Crystal  Symmetry  Functional  Result
V2MoTe6  C2/m  r²SCAN+rVV10  V-site Vzz -4.43 ×10²¹ V/m²; asymmetry parameter of the electric field gradient at V 0.39; modulus of the vanadium nuclear quadrupole coupling e²Qq/h 5.58 MHz; highest nuclear quadrupole resonance frequency of vanadium 1.18 MHz; Mo-site Vzz -8.70 ×10²¹ V/m²; asymmetry parameter of the electric field gradient at Mo 0.67
LiBaAlF6  P21/c  r²SCAN  electron effective mass for density of states calculations 0.58 m0; effective density of states at the conduction band edge at room temperature 1.1e+19 cm^-3; E_CB2 − E_CB1 0.80 eV; effective mass of holes 38 m0; mh* (DOS) 26 m0; effective DOS Nv (T = 300 K) 3.4e+21 cm^-3